When Cr$_4$O(PO$_4$)$_2$ (space group P2$_1$/c) is calculated with r2SCAN+U, the ρ is 3.96 g/cm3 and the E$_{compound}$ − E$_{competing}$ phases is 138 meV per atom.
We ran r2SCAN+rVV10 on amorphous Hf$_{0.6}$Al$_{0.4}$O$_{0.72}$N$_{0.72}$ (remark: a learned potential made the glass) and found that its mass density is 7.85 g/cm3.
We ran r²SCAN on amorphous Zr$_{78}$Al$_{13}$Ta$_9$ (remark: a learned potential made the glass) and found that its mass density is 6.897 g/cm3, its average CN is 12.263, its mean bond length ⟨d⟩ is 3.138 Å and its energy of formation from the elements is 0.001 eV atom⁻¹.
We ran HSE on Mg$_2$SnZn$_2$Te$_5$ (space group I$\bar{4}$m2) and found that its ρ is 4.587 g/cm3, its mean nearest-neighbor separation is 2.760 Å, its a-axis lattice constant is 4.497 Å, its lattice parameter c is 33.51 Å and its ⟨d$_{NN}$⟩ (Sn site, 4-fold coordination) is 3.097 Å.
We ran r2SCAN+rVV10 on amorphous Te$_{85}$Sn$_8$S$_7$ (remark: a learned potential made the glass) and found that its mass density is 5.695 g/cm3, its Young's modulus is 21.139 GPa, its average CN is 2.553, its mean bond length ⟨d⟩ is 2.849 Å and its energy of formation from the elements is 0.055 eV atom⁻¹.
When SrPbO$_2$ (space group P2$_1$/m) is calculated with r2SCAN+rVV10, the ρ is 7.04 g/cm3, the E$_{compound}$ − E$_{competing}$ phases is 27 meV per atom and the cohesive energy (E$_{coh}$) is 4.79 eV atom⁻¹.
We ran r2SCAN+rVV10 on 1T-ZrS$_2$ and found that its ρ is 3.76 g/cm3, its E$_{compound}$ − E$_{competing}$ phases is -55 meV per atom and its cohesive energy (E$_{coh}$) is 5.84 eV atom⁻¹. As measured, it has a density of 3.82 g/cm³ (hexagonal, 298 K) and a cohesive energy of 5.98 eV per atom (heats of formation).
When In$_3$As$_5$F$_{12}$ (space group P6$_3$mc) is calculated with r2SCAN+rVV10, the ρ is 4.37 g/cm3, the E$_{compound}$ − E$_{competing}$ phases is 150 meV per atom and the cohesive energy (E$_{coh}$) is 3.71 eV atom⁻¹.
We ran r²SCAN on Zr$_2$MoGa$_2$ (space group P4/mbm) and found that its ρ is 7.676 g/cm3, its mean nearest-neighbor separation is 2.616 Å, its a-axis lattice constant is 6.978 Å, its lattice parameter c is 3.713 Å and its ⟨d$_{NN}$⟩ (Zr site, 6-fold coordination) is 2.790 Å.
When MgBe$_7$O$_8$ (space group P3m1) is calculated with r²SCAN, the ρ is 3.06 g/cm3, the E$_{compound}$ − E$_{competing}$ phases is 105 meV per atom and the cohesive energy (E$_{coh}$) is 6.06 eV atom⁻¹.
We ran r2SCAN+U on Ti$_3$SiO$_6$ (space group P2$_1$2$_1$2$_1$) and found that its ρ is 3.94 g/cm3 and its E$_{compound}$ − E$_{competing}$ phases is 69 meV per atom.
When SmNbO$_4$ (space group C2/c) is calculated with r²SCAN, the ρ is 6.57 g/cm3 and the E$_{compound}$ − E$_{competing}$ phases is -125 meV per atom.
We ran r²SCAN on BaSn$_2$ (space group Pnma) and found that its ρ is 5.563 g/cm3, its mean nearest-neighbor separation is 3.168 Å, its a-axis lattice constant is 9.791 Å, its lattice constant b is 7.320 Å, its lattice parameter c is 12.49 Å and its ⟨d$_{NN}$⟩ (Sn site, 3-fold coordination) is 2.948 Å.
We ran r²SCAN on amorphous Mo46B34Al20 (remark: a learned potential made the glass) and found that its mass density is 7.13 g/cm3.
We ran r2SCAN+rVV10 on amorphous Te$_{38}$As$_{28}$Se$_{24}$Sb$_{10}$ (remark: a learned potential made the glass) and found that its mass density is 5.26 g/cm3.
When RbLi2CrO4 (space group I-42m) (spins alternating (101) planes) is calculated with GGA-PBEsol, the ρ is 3.440 g/cm3 and the mean nearest-neighbor separation is 1.927 Å.
We ran r²SCAN on Sc5MgIn3 (space group P63/mcm) and found that its ρ is 4.82 g/cm3, its E$_{compound}$ − E$_{competing}$ phases is -13 meV per atom, its cohesive energy (E$_{coh}$) is 3.68 eV atom⁻¹ and its N(E$_F$) is 0.62 per eV per atom.
When As$_4$Al$_2$NSb$_5$ (space group Pm) is calculated with r²SCAN, the ρ is 5.123 g/cm3, the mean nearest-neighbor separation is 2.458 Å, the a-axis lattice constant is 7.544 Å, the lattice constant b is 4.309 Å, the lattice parameter c is 9.855 Å and the conventional unit cell angle β is 98.87 degrees.
When CuSe (space group I4/m) is calculated with r²SCAN, the ρ is 5.720 g/cm3, the mean nearest-neighbor separation is 2.350 Å, the a-axis lattice constant is 8.216 Å, the lattice parameter c is 4.903 Å and the ⟨d$_{NN}$⟩ (Cu site, 4-fold coordination) is 2.431 Å. Experiment gives CuSe (P63/mmc) a density of 5.99 g/cm³ (298 K).
We ran r²SCAN on ScIn$_2$F$_5$ (space group C2/c) and found that its ρ is 4.21 g/cm3.
We ran r²SCAN on ordered MgSb$_{0.25}$As$_{1.75}$ (space group P1) and found that its ρ is 3.692 g/cm3, its mean nearest-neighbor separation is 2.496 Å, its a-axis lattice constant is 5.688 Å, its lattice constant b is 5.695 Å, its lattice parameter c is 10.32 Å and its Sb–neighbour distance averaged over the 4 closest atoms is 2.708 Å.
We ran r2SCAN+rVV10 on amorphous ZrO$_2$-Al$_2$O$_3$-Ta$_2$O$_5$ (molar ratio 85.7:8.6:5.7) (remark: a learned potential made the glass) and found that its mass density is 5.530 g/cm3, its Young's modulus is 137.565 GPa, its average cation coordination number is 6.201, its mean bond length ⟨d⟩ is 2.088 Å and its energy of formation from the elements is -3.521 eV atom⁻¹.
When amorphous Fe$_{53}$Ni$_{25}$B$_{11}$Si$_{11}$ is calculated with r²SCAN (remark: a learned potential made the glass), the mass density is 7.364 g/cm3, the average CN is 12.13, the mean bond length ⟨d⟩ is 2.489 Å and the energy of formation from the elements is -0.065 eV atom⁻¹.
When ScMnB4 (space group Pbam) is calculated with r²SCAN, the ρ is 4.51 g/cm3, the E$_{compound}$ − E$_{competing}$ phases is -29 meV per atom, the cohesive energy (E$_{coh}$) is 6.03 eV atom⁻¹ and the N(E$_F$) is 0.25 per eV per atom.